r2SCAN gives Y2Nb3Si4 (space group P41212) an Y 4d partial density of states at the Fermi level per eV per Y atom of 0.36, a Nb 4d partial density of states at the Fermi level per eV per Nb atom of 0.67 and a Si 3p partial density of states at the Fermi level per eV per Si atom of 0.091.